First-principles data

formula; space group; system; method; remark; result
In2Te2Se; #9; p-type conduction; HSE06 + SOC; -; highest power factor normalised by the relaxation time at 300 K with a Seebeck coefficient of magnitude no less than 100 microvolts per K 5.1 ×10¹⁰ W/(m K² s)
GeAsSe; C2/m; electrons; HSE06 + SOC; -; "maximum S²σ/τ at 300 K 19 ×10¹⁰ W/(m K² s); maximum S²σ/τ at 600 K 49 ×10¹⁰ W/(m K² s); maximum S²σ/τ at 900 K 78 ×10¹⁰ W/(m K² s)"
BaLaCuTeSe2; Cmcm; holes; r2SCAN + SOC; The undoped crystal's own electrons and holes change the coefficient by 10 μV/K or more up to 10¹⁸ per cm³ at 900 K, and the second set's often at heavier doping and lower temperature too. Those values hang on the gap, and on giving electrons and holes the same relaxation time. r2SCAN usually makes a gap too narrow. HSE06 gives these bands a gap of 1.56 eV; "maximum S²σ/τ at 300 K 5.1 ×10¹⁰ W/(m K² s); maximum S²σ/τ at 600 K 13 ×10¹⁰ W/(m K² s); maximum S²σ/τ at 900 K 20 ×10¹⁰ W/(m K² s)"
Sr3Pt2O6; #15; CB electrons; r2SCAN + SOC; The electrons are so heavy that they may hop rather than move in bands, which the calculation assumes; "maximum S²σ/τ at 300 K 12 ×10¹⁰ W/(m K² s); maximum S²σ/τ at 600 K 14 ×10¹⁰ W/(m K² s); maximum S²σ/τ at 900 K 14 ×10¹⁰ W/(m K² s)"
BeO; F-43m; electrons; HSE06 + SOC; -; "maximum S²σ/τ at 300 K 9.0 ×10¹⁰ W/(m K² s); maximum S²σ/τ at 600 K 25 ×10¹⁰ W/(m K² s); maximum S²σ/τ at 900 K 46 ×10¹⁰ W/(m K² s)"
Cu2BeSiTe4; #121; p-type conduction; r2SCAN + SOC; The undoped crystal's own electrons and holes change the coefficient by 10 μV/K or more up to 10¹⁸ per cm³ at 300 K, up to 10¹⁹ at 600 K and up to 10²⁰ at 900 K, and the second set's often at heavier doping and lower temperature too. Those values, of which some even have their sign reversed, hang on the gap, and on giving electrons and holes the same relaxation time. r2SCAN usually makes a gap too narrow. HSE06 gives these bands a gap of 0.64 eV; "maximum S²σ/τ at 300 K 5.4 ×10¹⁰ W/(m K² s); maximum S²σ/τ at 600 K 22 ×10¹⁰ W/(m K² s); maximum S²σ/τ at 900 K 45 ×10¹⁰ W/(m K² s)"
KYSiS4; #4; p-type conduction; HSE06 + SOC; -; "maximum S²σ/τ at 300 K 14 ×10¹⁰ W/(m K² s); maximum S²σ/τ at 600 K 22 ×10¹⁰ W/(m K² s); maximum S²σ/τ at 900 K 27 ×10¹⁰ W/(m K² s)"
SrNb2O4; #57; p-type conduction; r2SCAN + SOC; -; "maximum S²σ/τ at 300 K 3.3 ×10¹⁰ W/(m K² s); maximum S²σ/τ at 600 K 8.7 ×10¹⁰ W/(m K² s); maximum S²σ/τ at 900 K 15 ×10¹⁰ W/(m K² s)"
PbSn3Te4; Cmmm; holes; HSE06 + SOC; -; highest power factor normalised by the relaxation time at 300 K with a Seebeck coefficient of magnitude no less than 100 microvolts per K 2.6 ×10¹⁰ W/(m K² s)